Calculated properties

## C22H24N2O6 in P-1
DFT-HSE06 results
calculated band gap: 2.26 eV

## Sn₂Na₃ClF₆ in R3̄c, Tb_Na defect, Wyckoff 12c, x = 0, y = 0, z = 0.18
r²SCAN with HSE06 band edges results
remark: further charges may be stable
emission width at 300 K (hole capture at charge +1): 0.63 eV

## Pt₂NbS₄Te₂ in C2/m
DFT (LDA) results
remark: doubtful: it includes the strain energy of another functional's geometry
energy of formation: -0.45 eV per atom

## FeSc₂Si₂ in C2/m
DFT-r2SCAN results
states at the Fermi level: 0.39 per eV per atom